stibnite diantimony trisulfide, conduction-band electrons; PBEsol on HSE06 bands + spin-orbit coupling; conductivity effective mass along a at room temperature 2.9 m0; 300 K effective mass for conductivity in the b direction 0.19 m0; inertial (conductivity) effective mass parallel to c at room temperature 1.5 m0
Sc2RhCu (space group Pmma); r²SCAN; Sc 3d electron count per atom (filled states) 1.9; DOS-weighted average of E − EF over occupied Sc 3d states -2.25 eV; Rh 4d electron count per atom (filled states) 8.4; DOS-weighted average of E − EF over occupied Rh 4d states -2.84 eV; Cu 3d electron count per atom (filled states) 9.7; DOS-weighted average of E − EF over occupied Cu 3d states -3.35 eV
Sn4Ag3RhSr2 (space group No. 115); r²SCAN; absorptive part of the interband relative permittivity at 3 eV 9.2; absorptive part of the interband relative permittivity at 5 eV 5.5
Cs3YP2O8 (space group No. 4), interstitial H atom, in the growth limit that most favours this defect; r²SCAN with HSE06 band edges; E_f(q = +1, EF = E_VBM) -2.05 eV; E_f(q = 0, EF = E_VBM) 3.00 eV; E_f(q = -1, EF = E_VBM) 6.40 eV